| Formula | Space group | Functional | Result |
|---|---|---|---|
| Sr3ZnRhO6 | R-3c | r2SCAN | unit cell volume (hexagonal axes, Z = 6) 886.4 Å³; volume per atom 13.43 Å³ |
| CdMg2Se3 | Cc | r²SCAN+rVV10 | unit cell volume (Z = 4) 642.5 Å³ |
| VNbLi2Te4 | P-6m2 | r2SCAN | unit cell volume (8 atoms) 179.0 Å³ |
| Ca2IrPd3Sb4 | P-4m2 | r2SCAN | unit cell volume (10 atoms) 223.3 Å³ |